formula & space group & theory & result \\
\hline
P63mc InN(11-20) on I4/m Ba2CaWO6(001) & - & r2SCAN+rVV10 with HSE06 band edges & hole barrier from the film into the substrate 1.47 eV; electron barrier from the substrate into the film -2.09 eV \\
BaSrLa2Ir & P4/mmm & r²SCAN & asymmetry parameter η of the Ba EFG tensor 0.00; principal component of the electric field gradient at the strontium site -14.0 ×10²¹ V/m²; asymmetry parameter η of the Sr EFG tensor 0.00 \\
tetragonal barium niobium oxide BaNb$_{5}$O$_{8}$ & #83 & r²SCAN & r2SCAN London penetration depth λ$_{L}$ in the clean limit, including any SOC correction 100 nm; r2SCAN superconducting coherence length in the clean limit, including any spin-orbit correction 1483 nm; electron–phonon coupling constant times mean square phonon energy (r2SCAN, including any spin–orbit correction) 385 meV²; ω$_{log}$ 23.7 meV \\
monoclinic potassium strontium rhodium oxide KSrRhO$_{3}$ & #12 & r²SCAN & formation energy from the elements -1.79 eV atom⁻¹ \\